DFT results

KGd4H3Br8 (P21/m, no. 11) / r²SCAN / volume of the unit cell (32 atoms) 840.6 Å³
cubic calcium metagermanate perovskite / PBEsol / cell volume V 52.32 Å³ / number of atoms in the cell 5 / volume per atom 10.46 Å³